Simulation summary

D024 TiPd3 (P63/mmc), Pd 3d core level, reference: palladium, in space group 225 by r²SCAN -> binding energy from the Fermi level 336.50 eV, binding energy shift 1.42 eV, initial state part of the shift 0.92 eV, screening part of the shift 0.49 eV
Fe₁₅Co (Pm3̄m), XPS Co 2p signal, reference: CoTe2, in space group 164 by r²SCAN -> binding energy from the Fermi level 778.60 eV, binding energy shift 0.54 eV, initial state part of the shift 0.61 eV, screening part of the shift -0.07 eV